Simulation summary

Rb2TlPa3Se8 in No. 8 | r²SCAN+rVV10 | unit cell volume (Z = 2): 978.9 Å³